First-principles data

[optPBE-vdW] MgScTi (space group P3m1): conventional cell volume = 63.64 Å³, number of atoms in the cell = 3
[optB86b-vdW] InAl2AsBi2 (space group P3m1): conventional cell volume = 187.2 Å³, number of atoms in the cell = 6, volume per atom = 31.20 Å³
[DFT (r2SCAN)] CaPd2Si2 (space group I4/mmm): unit cell volume = 174.1 Å³, number of formula units Z = 2
[DFT (r2SCAN)] GeMoO4 (space group P21/c): unit-cell volume (Z = 4) = 246.5 Å³
[HSE06+D3(BJ)] ZrNb3S8 (space group P-3m1): volume of the unit cell (12 atoms) = 222.1 Å³
[DFT (r2SCAN)] Ta5S8 (space group P6_3/mmc): unit cell volume (26 atoms) = 479.4 Å³
[DFT (r2SCAN)] Ba4Lu6O13 (space group Iba2): unit cell volume (92 atoms) = 1524 Å³
[DFT (r2SCAN)] face-centered cubic gold: volume of the unit cell = 70.14 Å³, number of atoms in the cell = 4
[DFT (r2SCAN)] Fe2AlB2 MAB phase: unit cell volume = 90.60 Å³, number of formula units Z = 2
[SG4] In3BAsSb3 (space group R3m): unit cell volume (hexagonal axes) = 684.4 Å³, number of formula units Z = 3
[SG4] Ta4Al3GaB4 (space group Cm): unit cell volume = 296.9 Å³, number of atoms in the cell = 24
[DFT (LDA)] PtAl4 (space group I4/mmm): unit cell volume (Z = 2) = 151.4 Å³, volume per atom = 15.14 Å³
[DFT-PBEsol] HfSiC2 (space group P3m1): unit cell volume = 156.4 Å³, number of formula units Z = 3
[DFT-PBE] B2 ruthenium aluminide: unit cell volume = 27.09 Å³, number of formula units Z = 1
[DFT-PBEsol] Co3AgCu2 (space group P3m1): unit cell volume (6 atoms) = 71.21 Å³
[DFT (r2SCAN)] Ta6MnFe (space group I4/mmm): unit-cell volume (Z = 2) = 259.4 Å³
[DFT-PBEsol] Pb3Sn2SeTe4 (space group I4mm): conventional cell volume (Z = 2) = 630.6 Å³
[r²SCAN+rVV10] MnAl2Sb2Te (space group P3m1): conventional cell volume = 178.5 Å³, number of atoms in the cell = 6
[hybrid DFT (HSE06)] RaSrCu4O8 (space group Cmmm): cell volume = 428.1 Å³, number of atoms in the cell = 28
[DFT (r2SCAN)] Mn3Sn2S2 (space group R-3m): unit cell volume (hexagonal axes) = 407.4 Å³, number of formula units Z = 3, volume per atom = 19.40 Å³
[DFT (r2SCAN)] InS (space group C2/m): volume of the unit cell (24 atoms) = 659.5 Å³
[DFT (r2SCAN)] YTiN2 (space group R-3m): unit-cell volume (hexagonal axes) = 140.7 Å³, number of atoms in the cell = 12, volume per atom = 11.73 Å³
[rVV10] GaSeI (space group P2_1/m): unit cell volume (6 atoms) = 193.4 Å³, volume per atom = 32.23 Å³
[r²SCAN+rVV10] K2UTeO7 (space group P2_1/c): unit cell volume (44 atoms) = 674.5 Å³